Simulation summary

r2SCAN meta-GGA gives InTaF6 [No. 225] a crystal density of 3.31 g cm⁻³ and an atomisation energy per atom of 5.06 eV/atom. r2SCAN meta-GGA gives MgIr3Si7 [No. 167] a crystal density of 8.14 g cm⁻³, an energy above the convex hull of competing phases of 1 meV atom⁻¹, an atomisation energy per atom of 5.60 eV/atom and a Fermi-level density of states of 0.26 per eV per atom. r2SCAN meta-GGA gives Ba2LuUO6 [No. 225] a crystal density of 8.00 g cm⁻³, an energy above the convex hull of competing phases of -82 meV atom⁻¹ and an atomisation energy per atom of 6.66 eV/atom. r2SCAN meta-GGA gives LiBaSn3 [No. 107] a crystal density of 5.77 g cm⁻³, an energy above the convex hull of competing phases of 27 meV atom⁻¹, an atomisation energy per atom of 3.20 eV/atom and a Fermi-level density of states of 0.23 per eV per atom. DFT (PBE) gives L12 ScIr3 [Pm-3m] a crystal density of 16.85 g cm⁻³, an energy above the convex hull of competing phases of -41 meV atom⁻¹, an atomisation energy per atom of 7.13 eV/atom and a Fermi-level density of states of 1.17 per eV per atom. r2SCAN+U+rVV10 gives cubic cobalt(II,III) oxide a crystal density of 6.10 g cm⁻³ and an energy above the convex hull of competing phases of -107 meV atom⁻¹. As measured, it has a density of 6.07 g/cm³ (spinel). DFT (PBE) gives Os2B3 [No. 194] a crystal density of 14.18 g cm⁻³, an energy above the convex hull of competing phases of -30 meV atom⁻¹, an atomisation energy per atom of 7.36 eV/atom and a Fermi-level density of states of 0.19 per eV per atom. Experiment gives it a density of 14.48 g/cm³ (hexagonal, theoretical density). r2SCAN meta-GGA predicts that Li8SrPt [No. 148] has a crystal density of 2.33 g cm⁻³, an atomisation energy per atom of 2.12 eV/atom and a Fermi-level density of states of 0.466 per eV per atom. r2SCAN+rVV10 predicts that KRhAs [P4/nmm] has a crystal density of 4.32 g cm⁻³, an energy above the convex hull of competing phases of -3 meV atom⁻¹, an atomisation energy per atom of 3.85 eV/atom and a Fermi-level density of states of 0.55 per eV per atom. r2SCAN+U+rVV10 gives NiVBr6 [No. 148] a crystal density of 5.03 g cm⁻³, an energy above the convex hull of competing phases of 129 meV atom⁻¹ and a Fermi-level density of states of 0.41 per eV per atom. r2SCAN+rVV10 gives Cs2PdPt2S4 [No. 69] a crystal density of 6.29 g cm⁻³. r2SCAN meta-GGA predicts that Li2AlRhS4 [No. 13] has a crystal density of 3.57 g cm⁻³, an energy above the convex hull of competing phases of 36 meV atom⁻¹ and an atomisation energy per atom of 4.19 eV/atom. DFT (PBEsol) predicts that SnSi2 [I41/amd] has a crystal density of 5.047 g cm⁻³, a nearest-neighbor distance averaged over all atoms of 2.517 Å, a cell length a of 4.989 Å, a c of 9.246 Å, an average bond length from Sn to its 6 closest atoms of 2.953 Å and an average bond length from Si to its 6 closest atoms of 2.711 Å. r2SCAN+rVV10 gives TlInBr4Cl2 [C2/m] a crystal density of 4.90 g cm⁻³, an energy above the convex hull of competing phases of 8 meV atom⁻¹ and an atomisation energy per atom of 2.63 eV/atom. r2SCAN+U gives CsMnHP3O10 [C2] a crystal density of 3.13 g cm⁻³ and an energy above the convex hull of competing phases of -32 meV atom⁻¹. r2SCAN+D4 gives Hg2P2Se6 [No. 15] a crystal density of 6.03 g cm⁻³ and an energy above the convex hull of competing phases of -31 meV atom⁻¹. When Hg2P2Se6 (C2/c) is measured, the density is 6.15 g/cm³ (monoclinic, calculated from X-ray cell). r2SCAN+U gives Ag2NiMnO4 [No. 10] a crystal density of 6.93 g cm⁻³ and an energy above the convex hull of competing phases of -51 meV atom⁻¹. r2SCAN meta-GGA predicts that LiBa4Au2 [No. 156] has a crystal density of 5.06 g cm⁻³ and an atomisation energy per atom of 2.85 eV/atom. r2SCAN+U gives Mn2TeO6 [No. 149] a crystal density of 5.47 g cm⁻³. Measurements on Mn2TeO6 (trirutile, P42/mnm) find a density of 5.72 g/cm³ (powder, X-ray density). r2SCAN+U gives CoInF3 [No. 221] a crystal density of 5.43 g cm⁻³ and an energy above the convex hull of competing phases of 159 meV atom⁻¹. r2SCAN meta-GGA predicts that dimolybdenum phosphide [No. 59] has a crystal density of 8.30 g cm⁻³, an atomisation energy per atom of 5.18 eV/atom and a Fermi-level density of states of 0.595 per eV per atom. r2SCAN+rVV10 gives SrSnGeSe4 [No. 40] a crystal density of 5.12 g cm⁻³ and an atomisation energy per atom of 3.83 eV/atom. r2SCAN meta-GGA gives AlGeSbTe [No. 156] a crystal density of 4.53 g cm⁻³, an energy above the convex hull of competing phases of 49 meV atom⁻¹ and an atomisation energy per atom of 3.30 eV/atom. r2SCAN meta-GGA predicts that Zr4Sb2H [I4/mmm] has a crystal density of 7.35 g cm⁻³, an energy above the convex hull of competing phases of 3 meV atom⁻¹, an atomisation energy per atom of 5.05 eV/atom and a Fermi-level density of states of 0.34 per eV per atom.